First-principles data

DFT (PBEsol) run on AuCu2Sn (space group I-4m2) finished: volume = 15.4 Å³ per atom
r2SCAN+rVV10 shifted to the HSE06 gap run on TlSbSeS (space group P-1) finished: refractive index at 589 nm for light polarized at 29° to a = 3.33, refractive index at 589 nm for light polarized at 17° to b = 4.11, principal index of refraction at λ = 589 nm with vibration direction 25° from c = 4.63
r2SCAN meta-GGA run on trigonal Ag3 In2 Sb1 Se6 (space group P-3m1) finished: main component Vzz of the EFG tensor at In = 0.17 ×10²¹ V/m², EFG asymmetry parameter η at the In site = 0.00, magnitude of e²qQ/h at the In site = 3.12 MHz, highest nuclear quadrupole resonance frequency of indium = 0.520 MHz, main component Vzz of the EFG tensor at Sb = 3.30 ×10²¹ V/m², EFG asymmetry parameter η at the Sb site = 0.00
r2SCAN meta-GGA run on tetragonal Hf4 Mg1 N5 (space group I4/m), (1 0 0) face finished: workfunction = 2.39 eV
r2SCAN meta-GGA run on C54-titanium disilicide finished: wavelength of the dip in reflectivity = 430 nm, reflectance at the local minimum of the reflection spectrum = 45 %
r2SCANh run on Cs3In2I7 (space group I4/mmm) finished: enthalpy of formation = -1.23 eV atom⁻¹
r2SCAN meta-GGA run on Pb2MgReO6 (space group Fm-3m) finished: mean Re spin magnetic moment including the spin polarization it induces = 0.98 Bohr magnetons
r2SCANh run on triclinic As1 Cu1 O4 Pb1 (space group P-1) finished: magnetic moment per atom = 0.00 μB per atom
r2SCAN meta-GGA run on rhombohedral Ir1 Pt3 (space group R-3m) finished: free-carrier plasma energy without interband screening = 7.49 eV, lowest of the three principal unscreened plasma energies = 7.00 eV, plasmonic quality factor −ε1/ε2 at 633 nm = 1.0, opaque-surface solar absorptance α_sol = 18 %, daylight transmission at 10 nm thickness = 14 %, width of the hyperbolic region = 0.00 eV
r2SCAN with HSE06 band edges run on theta-aluminum(III) oxide, C replacing O (CO), Wyckoff 4i, at 0.5 0 0.76 in direct coordinates (remark: further charges may be stable) finished: ε(4+/3+) − Ev = 0.94 eV, Ec − ε(4+/3+) = 5.62 eV, ε(3+/+) − Ev = 1.63 eV, Ec − ε(3+/+) = 4.93 eV, ε(+/0) − Ev = 2.26 eV, donor ionization energy (+/0) = 4.30 eV
r2SCAN meta-GGA run on rhombohedral Ge5 N10 O6 Re4 Zn3 (space group R3m) finished: ρ_calc = 8.67 g/cm3, E_compound − E_competing phases = 40 meV/atom, cohesive energy = 4.95 eV atom⁻¹
r2SCAN meta-GGA run on monoclinic Ag2 Al5 Ga5 (space group C2/m) finished: real permittivity ε′ at 633 nm = -38, imaginary permittivity ε″ at 633 nm = 26
r2SCAN meta-GGA run on monoclinic Ba1 Mg3 N4 Ti1 (space group Cm) finished: second-order elastic constant C44 = 73.2 GPa, second-order elastic constant C55 = 75.8 GPa, second-order elastic constant C66 = 84.9 GPa, second-order elastic constant C15 = 0.5 GPa, second-order elastic constant C25 = -2.6 GPa, second-order elastic constant C35 = -11.6 GPa
HSE06 hybrid DFT run on monoclinic Ag4 Al1 Ga3 S8 (space group C2) finished: theoretical electronic band gap = 2.48 eV
r2SCAN meta-GGA run on monoclinic Rb2KInF6 finished: main component Vzz of the EFG tensor at Rb = -2.23 ×10²¹ V/m², EFG asymmetry parameter η at the Rb site = 0.36, magnitude of e²qQ/h at the Rb site = 7.20 MHz, highest nuclear quadrupole resonance frequency of rubidium = 3.68 MHz, main component Vzz of the EFG tensor at K = 0.33 ×10²¹ V/m², EFG asymmetry parameter η at the K site = 0.62
r2SCAN+rVV10 run on matlockite-type barium hydride bromide finished: root-mean-square displacement of Ba along one axis at 0 K = 0.040 angstrom, root-mean-square displacement of H along one axis at 0 K = 0.148 angstrom, root-mean-square displacement of Br along one axis at 0 K = 0.050 angstrom
r2SCAN+U+rVV10 run on monoclinic K2Ni(CO3)2·4H2O (space group P21/c) (remark: without LO-TO splitting) finished: highest optical phonon frequency at Γ = 3422 1/cm
an optimally tuned hybrid with spin-orbit coupling run on trigonal As1 B6 P5 (space group P31m) finished: theoretical electronic band gap = 1.87 eV
an optimally tuned hybrid (PBE-based, with a spin-orbit correction) run on AgInSnSe2S2 (space group Imma) finished: theoretical Eg^dir − Eg (optimally tuned hybrid) = 0.01 eV
r2SCAN+rVV10 run on triclinic Ga1 Se2 (space group P-1) finished: ΔE_hull = 89 meV/atom, cohesive energy = 3.30 eV atom⁻¹, ρ_calc = 4.92 g/cm3
r2SCAN + SOC run on tetragonal Ni1 Pd4 Zn3 (space group P4/mmm) finished: m_orb(Ni) for M ∥ c = 0.079 Bohr magnetons, Ni orbital magnetic moment (spin quantization axis along a) = 0.066 Bohr magnetons
HSE06 hybrid DFT run on cubic ditantalum pentoxide (space group Pm-3m) finished: enthalpy of formation = -2.73 eV atom⁻¹; vs experiment: Ta2O5 (phase not stated): formation enthalpy = -2062 kJ/mol
r2SCAN meta-GGA run on tetragonal Ga1 Pd2 Sb1 Zr2 (space group I-42d) finished: √⟨u_c²⟩ of Sb at 298 K = 0.071 angstrom, Sb RMS displacement ⊥ c at 298 K = 0.068 angstrom
r2SCAN+U run on rhombohedral Br3 Cl3 Cr2 (space group R32) finished: ρ_calc = 3.91 g/cm3, E_compound − E_competing phases = 85 meV/atom